Crystal, Space group, Case, Method, Remark, Result
InAgCaF6, "P42nm, No. 102", negative charge carriers (e⁻), r2SCAN + SOC, -, maximum S²σ/τ at 300 K 3.1 ×10¹⁰ W/(m K² s); maximum S²σ/τ at 600 K 8.9 ×10¹⁰ W/(m K² s); maximum S²σ/τ at 900 K 16 ×10¹⁰ W/(m K² s)
SnNa2O3, "C2/c, No. 15", p-type transport, r2SCAN + SOC, "The holes are so heavy that they may hop rather than move in bands, which the calculation assumes", maximum S²σ/τ at 600 K 13 ×10¹⁰ W/(m K² s)
Bi2Te3, "R3m, No. 160", negative charge carriers (e⁻), HSE06 + SOC, -, maximum S²σ/τ at 300 K 5.4 ×10¹⁰ W/(m K² s); maximum S²σ/τ at 600 K 11 ×10¹⁰ W/(m K² s); maximum S²σ/τ at 900 K 19 ×10¹⁰ W/(m K² s)
ordered AgInTe1.5S0.5, "C2, No. 5", p-type transport, r2SCAN + SOC, "The undoped crystal's own electrons and holes change the coefficient by 10 μV/K or more up to 10¹⁸ per cm³ at 600 K and up to 10¹⁹ at 900 K, and the second set's often at heavier doping and lower temperature too. Those values, of which some even have their sign reversed, hang on the gap, and on giving electrons and holes the same relaxation time. r2SCAN usually makes a gap too narrow. HSE06 gives these bands a gap of 0.94 eV", maximum S²σ/τ at 300 K 5.7 ×10¹⁰ W/(m K² s); maximum S²σ/τ at 600 K 18 ×10¹⁰ W/(m K² s); maximum S²σ/τ at 900 K 31 ×10¹⁰ W/(m K² s)
SbAs3Se6, P21/m, electrons, r2SCAN + SOC, "The undoped crystal's own electrons and holes change the coefficient by 10 μV/K or more up to 10¹⁸ per cm³ at 600 K and up to 10¹⁹ at 900 K, and the second set's often at heavier doping and lower temperature too. Those values hang on the gap, and on giving electrons and holes the same relaxation time. r2SCAN usually makes a gap too narrow. HSE06 gives these bands a gap of 0.91 eV", maximum S²σ/τ at 300 K 6.0 ×10¹⁰ W/(m K² s); maximum S²σ/τ at 600 K 11 ×10¹⁰ W/(m K² s); maximum S²σ/τ at 900 K 16 ×10¹⁰ W/(m K² s)
BeZn3S4, "R3m, No. 160", p-type transport, HSE06 + SOC, -, maximum S²σ/τ at 300 K 8.1 ×10¹⁰ W/(m K² s); maximum S²σ/τ at 600 K 23 ×10¹⁰ W/(m K² s); maximum S²σ/τ at 900 K 45 ×10¹⁰ W/(m K² s)
ZnP2, "Pna21, No. 33", negative charge carriers (e⁻), r2SCAN + SOC, -, maximum S²σ/τ at 300 K 10 ×10¹⁰ W/(m K² s); maximum S²σ/τ at 600 K 28 ×10¹⁰ W/(m K² s); maximum S²σ/τ at 900 K 44 ×10¹⁰ W/(m K² s)
scheelite-type CaSeO4, -, negative charge carriers (e⁻), r2SCAN + SOC, -, maximum S²σ/τ at 900 K for abs(S) ≥ 100 μV/K 15 ×10¹⁰ W/(m K² s)
SrMo2O12As2, "P21/c, No. 14", p-type transport, r2SCAN + SOC, "The holes are so heavy that they may hop rather than move in bands, which the calculation assumes", maximum S²σ/τ at 300 K 6.6 ×10¹⁰ W/(m K² s); maximum S²σ/τ at 600 K 7.0 ×10¹⁰ W/(m K² s)
Sb2F7, "P21/m, No. 11", negative charge carriers (e⁻), r2SCAN + SOC, -, maximum S²σ/τ at 300 K 9.1 ×10¹⁰ W/(m K² s); maximum S²σ/τ at 600 K 13 ×10¹⁰ W/(m K² s); maximum S²σ/τ at 900 K 14 ×10¹⁰ W/(m K² s)
Y15LaO24, "C2, No. 5", negative charge carriers (e⁻), r2SCAN + SOC, -, maximum S²σ/τ at 300 K 3.0 ×10¹⁰ W/(m K² s); maximum S²σ/τ at 600 K 7.7 ×10¹⁰ W/(m K² s); maximum S²σ/τ at 900 K 11 ×10¹⁰ W/(m K² s)
VBiCa2O6, "Cmc21, No. 36", negative charge carriers (e⁻), r2SCAN + SOC, "The electrons are so heavy that they may hop rather than move in bands, which the calculation assumes", maximum S²σ/τ at 300 K 6.9 ×10¹⁰ W/(m K² s); maximum S²σ/τ at 600 K 6.5 ×10¹⁰ W/(m K² s); maximum S²σ/τ at 900 K 5.6 ×10¹⁰ W/(m K² s)